CaBiSe2Br (C2/m) was studied in r2SCAN, where its mean first-shell distance ⟨R⟩ for the Se site equals 2.947 angstrom.